We ran SevenNet-l3i5 (machine-learned potential) on V2WMo2 (R-3m) and found that its unit cell volume (hexagonal axes) is 222.5 Å³, its number of atoms in the cell is 15 and its volume per atom is 14.83 Å³.